Calculated properties

[HSE06] TmAg3Cl6 (space group R-3, #148) (remark: 4f levels left out): theoretical band gap = 4.1 eV
[optB88-vdW] PbGeBr4 (space group C2, #5): theoretical band gap = 2.3 eV